monoclinic ordered InP$_{0.4}$As$_{0.6}$ (Cm) (at 6 GPa) was studied in r²SCAN (remark: without LO-TO splitting), where its highest zone-center phonon equals 355 cm⁻¹.
Within HSE06, CuTaWSe4 (Pmn21) is found to have a calculated band gap of 0.94 eV.
tetragonal VTaTiO$_{6}$ (P4$_{2}$nm) was studied in r²SCAN+U, where its elastic constant (C11) equals 302 GPa, its elastic constant (C12) equals 204 GPa, its elastic constant (C13) equals 163 GPa, its elastic constant (C33) equals 446 GPa, its elastic constant (C44) equals 70.6 GPa and its elastic constant (C66) equals 214 GPa.
Within r²SCAN+rVV10, monoclinic Ba$_{2}$GeBr$_{6}$ (P2$_{1}$/c) is found to have a quadrupole coupling size (Ge) of 11.1 MHz and a highest NQR line (Ge) of 1.69 MHz.